Simulation summary

PtK₂TeSe in C2/m, No. 12 / DFT-r2SCAN / unit cell volume (Z = 4): 599.6 Å³ / volume per atom: 29.98 Å³
PtMn in P4/mmm, No. 123 / MS-PBEl / unit cell volume (Z = 1): 28.82 Å³
Ca2MnO4 in I4/mmm / DFT-r2SCAN / volume of the conventional unit cell (14 atoms): 160.9 Å³
AsSbSeTe₂ in R3m, No. 160 / PET-MAD-S 1.6+D3(BJ) (machine-learned potential) / cell volume (hexagonal axes): 430.3 Å³ / number of atoms in the cell: 15